zinc-blende BP, pressurized to 10 GPa by PBE => calculated VBM–CBM gap 1.2 eV [expt.: BP (adamantine, F-43m) at ambient pressure: band gap = 2.0 eV (300 K)]
Al3As2P(100) surface (I-4m2, #119), film thickness 9.9 Å by PBEsol => calculated VBM–CBM gap 0.7 eV
AlN by PBE0 => calculated VBM–CBM gap 6.3 eV [expt.: band gap = 6.28 eV (wurtzite, 300 K)]
Pb2SnBrF5 (P4mm) by HSE06 => calculated VBM–CBM gap 3.6 eV
Ca2CuMg2P3 (P63/mmc, #194) by HSE06 => calculated VBM–CBM gap 1.1 eV
layered LiCoO2 (R-3m) by HSE06 => calculated VBM–CBM gap 4.2 eV
AgC4N3 (Cmcm, #63) by DD-r2SCANH with spin-orbit coupling => calculated VBM–CBM gap 7.0 eV
Cl2CsI (R-3m, #166), under +4.5% shear between [0001] and [1-100] by PBE0@PBE => calculated VBM–CBM gap 4.0 eV